According to r2SCAN with spin–orbit coupling, beta-BaCu$_2$S$_2$ (remark: The undoped crystal's own electrons and holes change the coefficient by 10 μV/K or more up to 10¹⁸ per cm³ at 600 K and up to 10¹⁹ at 900 K, and the second set's often at heavier doping and lower temperature too. Those values, of which some even have their sign reversed, hang on the gap, and on giving electrons and holes the same relaxation time. r2SCAN usually makes a gap too narrow. HSE06 gives these bands a gap of 1.45 eV) has a undoped Seebeck coefficient (600 K) of -436 μV/K and a undoped Seebeck coefficient (900 K) of -292 μV/K. At the r²SCAN level, Na$_6$Ca$_3$P$_4$S$_{16}$ in R3m shows a nearest neighbours (P–S) of 2.05 Å, a nearest neighbours (Na–S) of 2.75 Å and a nearest neighbours (Ca–S) of 2.81 Å. According to HSE06 with spin–orbit coupling, BaAgScS$_3$ in P2$_1$/m has a undoped Seebeck coefficient (900 K) of -339 μV/K. According to r²SCAN, PbMnWO$_6$ in P312 (parallel magnetic moments) has a computed band gap of 1.33 eV. At the a photovoltaic cell's simulation (drift-diffusion, with HSE06's gap and AMSET on r2SCAN's bands) level, Cs$_2$ZrSe$_3$ in Cmcm shows a cell efficiency under the lamp of 13.1 %, a fill factor under the lamp of 79 %, a short-circuit current per watt under the lamp of 151 mA/W and an open-circuit voltage under the lamp of 1.09 V. At the r²SCAN level, Nb2Co7 in C2/m (+1.6% biaxial strain in the (100) plane) shows a net magnetic moment of 1.00 μB/atom. According to r²SCAN, PtAg$_5$ in P4/mmm has a formation energy of -0.01 eV/atom. At the r²SCAN level, WPdB in Cmcm shows an interband ε2 (0.5 eV) of 37, an interband ε2 (0.75 eV) of 38, an interband ε2 (1 eV) of 36, an interband ε2 (1.25 eV) of 36, an interband ε2 (1.5 eV) of 34 and an interband ε2 (2 eV) of 29. According to r2SCAN and HSE06, Cu$_2$Ge$_3$O$_8$ in C2/m has a highest polar longitudinal frequency of 749 cm-1. At the r²SCAN level, La2CrB10 in Pbam shows a net magnetic moment of 0.00 μB/atom. At the MACE-MPA-0 (machine-learned potential) level, AgBGeO$_4$ in I$\bar{4}$ shows a shear modulus (Hill average) of 35.49 GPa, a Young's modulus (Hill average) of 96.06 GPa, an elastic constant C11 of 178.8 GPa, an elastic constant C12 of 77.30 GPa, an elastic constant C13 of 87.58 GPa and an elastic constant C33 of 129.1 GPa. At the r2SCAN+rVV10 level, C$_{20}$H$_{12}$Cd$_3$N$_{14}$S$_6$ in P$\bar{1}$ shows a volume of 13.4 Å³/atom. According to r2SCAN+rVV10, the (103) Ba$_2$TeF$_2$ surface in I4/mmm (top layer F, then Ba) has a surface energy of 0.53 J/m2. At the RPA, on RPBE's structures level, the (001) Fe$_3$Pt$_4$Al surface in Pmmm shows an adsorption energy of H in the RPA of -0.41 eV. According to r2SCAN+U, CoRuF$_6$ in R$\bar{3}$ has a gap slope with pressure of -7.1 meV/GPa, a computed gap slope with log volume of 0.23 eV, a computed least direct gap slope with log volume of 0.18 eV, a log moment slope with log volume of 0.06 and a hydrostatic bulk modulus of 32.4 GPa. According to rVV10, C$_5$H$_5$Cl$_3$Zr in P2$_1$/m (at p = 1.5 GPa) has a volume of 13.4 Å³/atom.